With r²SCAN, we obtain for YCoGa₅ [P4/mmm] a unit cell volume (Z = 1) of 118.5 Å³.